| Crystal | Symmetry | Theory | Imaginary part of the interband dielectric function at 3 eV | Imaginary part of the interband dielectric function at 5 eV |
|---|---|---|---|---|
| La4CSeS2 | P2/m | r2SCAN+rVV10 | 3.1 | 5.8 |
| NiIn₂ | Fm3̄m, cubic | r²SCAN | 12 | 5.9 |